film of Au (100) on PdS (001) | r2SCAN+rVV10 with HSE06 band edges (remark: this method failed a lab check: a barrier's change between two metals on one substrate) | n-SBH -0.0555 eV | p-SBH 0.937 eV
film of TiAl (001) on InN (10-10) | r2SCAN+rVV10 with HSE06 band edges (remark: this method failed a lab check: a barrier's change between two metals on one substrate) | n-SBH -0.82 eV | p-SBH 1.50 eV
film of Ni<sub>3</sub>B (010) on YOF (0001) | r2SCAN+rVV10 with HSE06 band edges (remark: this method failed a lab check: a barrier's change between two metals on one substrate) | n-SBH 2.59 eV | p-SBH 4.07 eV
NbO on InGaP2(001) | r2SCAN with HSE06 band edges (remark: this method failed its lab check) | n-SBH 1.07 eV | p-SBH 0.67 eV
film of Pt (111) on NiTiO<sub>3</sub> (0001) | r2SCAN+rVV10 with HSE06 band edges (remark: this method failed a lab check: a barrier's change between two metals on one substrate) | n-SBH 2.21 eV | p-SBH 1.96 eV
ZrC on a ZnO (0001) substrate | r2SCAN with HSE06 band edges (remark: this method failed its lab check) | n-SBH -0.01 eV | p-SBH 2.51 eV
ZrZn on BeTe(110) | r2SCAN with HSE06 band edges (remark: this method failed its lab check) | n-SBH 1.32 eV | p-SBH 1.09 eV
Nb(110) on MoO3(100) (molybdite structure) | r2SCAN+rVV10 with HSE06 band edges | n-SBH 0.31 eV
Pm-3m ZrRh3(100) on I-42m Cu2ZnSiTe4(001) | r2SCAN+rVV10 with HSE06 band edges (remark: this method failed a lab check: a barrier's change between two metals on one substrate) | n-SBH 0.60 eV | p-SBH 0.28 eV
film of TmTl (110) on Ca<sub>3</sub>PN (110) | r2SCAN+rVV10 with HSE06 band edges (remark: this method failed a lab check: a barrier's change between two metals on one substrate; 4f levels left out) | n-SBH 0.916 eV | p-SBH 0.702 eV
film of RuAl (110) on SrMg<sub>2</sub>Sb<sub>2</sub> (0001) | r2SCAN+rVV10 with HSE06 band edges (remark: this method failed a lab check: a barrier's change between two metals on one substrate) | n-SBH 0.54 eV | p-SBH 0.75 eV
Fe<sub>5</sub>Si<sub>3</sub> on a ZnO (0001) substrate | r2SCAN with HSE06 band edges (remark: this method failed its lab check) | n-SBH -0.33 eV | p-SBH 2.82 eV
film of Cu<sub>3</sub>Al (001) on WO<sub>3</sub> (001) | r2SCAN+rVV10 with HSE06 band edges (remark: this method failed a lab check: a barrier's change between two metals on one substrate) | n-SBH -0.84 eV | p-SBH 2.51 eV
P6222 NbSi2(0001) on F-43m NbFeSb(110) | r2SCAN+rVV10 with HSE06 band edges (remark: this method failed a lab check: a barrier's change between two metals on one substrate) | n-SBH 0.02 eV | p-SBH 1.23 eV
film of TiAlN<sub>2</sub> (001) [rock salt (100)] on Sr<sub>2</sub>NI (0001) | r2SCAN+rVV10 with HSE06 band edges (remark: this method failed a lab check: a barrier's change between two metals on one substrate) | n-SBH 0.549 eV | p-SBH 2.25 eV
film of WP<sub>2</sub> (010) on Zr<sub>3</sub>N<sub>4</sub> (101) | r2SCAN+rVV10 with HSE06 band edges (remark: this method failed a lab check: a barrier's change between two metals on one substrate) | n-SBH 0.97 eV | p-SBH 0.98 eV
film of Zr<sub>3</sub>Al<sub>3</sub>C<sub>5</sub> (0001) on SrHCl (001) | r2SCAN+rVV10 with HSE06 band edges (remark: this method failed a lab check: a barrier's change between two metals on one substrate) | n-SBH 0.876 eV | p-SBH 4.17 eV
film of NbRh<sub>3</sub> (111) on In<sub>2</sub>Si<sub>2</sub>O<sub>7</sub> (110) | r2SCAN+rVV10 with HSE06 band edges (remark: this method failed a lab check: a barrier's change between two metals on one substrate) | n-SBH 1.04 eV | p-SBH 3.74 eV
film of Nb<sub>3</sub>B<sub>2</sub> (110) on Y<sub>2</sub>SiO<sub>5</sub> (20-1) | r2SCAN+rVV10 with HSE06 band edges (remark: this method failed a lab check: a barrier's change between two metals on one substrate) | n-SBH 1.75 eV | p-SBH 4.81 eV
film of NdZn (100) on KBrO<sub>3</sub> (11-20) | r2SCAN+rVV10 with HSE06 band edges (remark: this method failed a lab check: a barrier's change between two metals on one substrate; 4f levels left out) | n-SBH 2.62 eV | p-SBH 2.16 eV
Be<sub>0.6</sub>Tb<sub>0.4</sub>O<sub>1.2</sub>/GaN heterojunction | r2SCAN with hybrid band edges (remark: a learned potential made the glass; this method failed a lab check: barrier for electrons; 4f levels left out) | CBO (Be<sub>0.6</sub>Tb<sub>0.4</sub>O<sub>1.2</sub> relative to GaN) 1.907 eV
TaIr on a Si (100) substrate | r2SCAN with HSE06 band edges (remark: this method failed its lab check) | n-SBH 0.55 eV | p-SBH 0.57 eV
monolayer MoS2 on Au(111) | r2SCAN+rVV10 with HSE06 band edges (remark: this method failed a lab check: a barrier's change between two contacts, against spectra) | n-SBH 0.565 eV | p-SBH 1.513 eV
film of Au (100) on PrOI (001) | r2SCAN+rVV10 with HSE06 band edges (remark: this method failed a lab check: a barrier's change between two metals on one substrate; 4f levels left out) | n-SBH 1.87 eV | p-SBH 2.45 eV
Ti<sub>3</sub>Cu<sub>4</sub> on an InP (100) substrate | r2SCAN with HSE06 band edges (remark: this method failed its lab check) | n-SBH 0.09 eV | p-SBH 1.25 eV
film of WN (0001) on CuGaSe<sub>2</sub> (103) | r2SCAN+rVV10 with HSE06 band edges (remark: this method failed a lab check: a barrier's change between two metals on one substrate) | n-SBH 0.858 eV | p-SBH 0.506 eV
P63/mmc Ti2InN(0001) on Fdd2 Au2O3(010) | r2SCAN+rVV10 with HSE06 band edges (remark: this method failed a lab check: a barrier's change between two metals on one substrate) | n-SBH 1.09 eV | p-SBH 1.41 eV
monolayer MoSSe (S side down) on Tl(10-10) | r2SCAN+rVV10 with HSE06 band edges (remark: this method failed a lab check: a barrier's change between two contacts, against spectra) | n-SBH 0.187 eV | p-SBH 1.76 eV
Ta<sub>2</sub>Si on a Si (100) substrate, with Er segregated at the interface | r2SCAN with HSE06 band edges (remark: this method failed its lab check; 4f levels left out) | n-SBH 0.22 eV | p-SBH 0.90 eV
P63/mmc Be(0001) on P63/mmc BN(0001) | r2SCAN+rVV10 with HSE06 band edges (remark: this method failed a lab check: a barrier's change between two metals on one substrate) | n-SBH 3.85 eV | p-SBH 1.67 eV
Pm-3m TmIn3(100) on P63mc AlN(10-10) | r2SCAN+rVV10 with HSE06 band edges (remark: this method failed a lab check: a barrier's change between two metals on one substrate; 4f levels left out) | n-SBH 2.16 eV | p-SBH 3.48 eV
film of TaIr<sub>3</sub> (111) on rhombohedral MoS<sub>2</sub> (0001) | r2SCAN+rVV10 with HSE06 band edges (remark: this method failed a lab check: a barrier's change between two metals on one substrate) | n-SBH 0.48 eV | p-SBH 0.93 eV